HgHBr in P1, triclinic by PET-OMat-S (machine-learned potential) -> volume of the conventional unit cell 180.3 Å³, number of atoms in the cell 6
CrVO4-type gallium phosphate by GGA-PBEsol -> cell volume (Z = 4) 249.0 Å³, volume per atom 10.38 Å³
Cs₂AgYF₆ in Fm3̄m, cubic by revTPSS -> unit cell volume (40 atoms) 797.4 Å³, volume per atom 19.94 Å³
Zr₂Ir₃Si₄ in Cmce, orthorhombic by r2SCAN meta-GGA -> volume of the unit cell 546.1 Å³, number of formula units Z 4
Al₈As₇Sb in Pm, monoclinic by PET-OMat-S (machine-learned potential) -> volume of the conventional unit cell 389.0 Å³, number of atoms in the cell 16
Ca₂Pt₃Cu in R3̄m, rhombohedral by SCAN+rVV10 -> cell volume V (hexagonal axes) 312.4 Å³, number of atoms in the cell 18, volume per atom 17.36 Å³
LiLuS₂ in P3̄m1, trigonal by GGA-PBEsol -> unit cell volume 75.91 Å³, number of atoms in the cell 4
MgAg2SiSe4 in Pmn21 by GGA-PBEsol -> unit-cell volume (Z = 2) 391.0 Å³
Zr₃Ti₃Sn₂Pb in P6̄2m, hexagonal by HISS+SOC -> unit-cell volume 185.9 Å³, number of atoms in the cell 9, volume per atom 20.65 Å³
C₁₄H₁₁ClN₂OS in P1̄, triclinic by r2SCAN+rVV10 -> cell volume 627.0 Å³, number of formula units Z 2, volume per atom 10.45 Å³
Zn2GeSiSb2As2 in C2 by PBE0 -> unit cell volume 399.5 Å³, number of atoms in the cell 16
wurtzite gallium bismuthide by PET-OMAD-S (machine-learned potential) -> volume of the conventional unit cell 126.5 Å³, number of formula units Z 2, volume per atom 31.64 Å³
CaSc2O4 in Fd-3m by HSE06 hybrid DFT -> unit cell volume (56 atoms) 744.2 Å³
lutetium monotelluride in P4/nmm, tetragonal by r2SCAN+SOC -> cell volume 109.1 Å³, number of atoms in the cell 4
Bi2Mn2O7 in Fd-3m by r2SCAN+U -> volume of the conventional unit cell (88 atoms) 1045 Å³, volume per atom 11.88 Å³
YInSe₂S in Cc, monoclinic by r2SCAN meta-GGA -> volume of the unit cell (20 atoms) 528.9 Å³, volume per atom 26.45 Å³